Formula & Space group & Method & Volume of the unit cell [Å³] & Number of atoms in the cell & Volume per atom [Å³] \\
\hline
Al2V3Mo7O18 & P1 & r2SCAN meta-GGA & 307.8 & 30 & 10.26 \\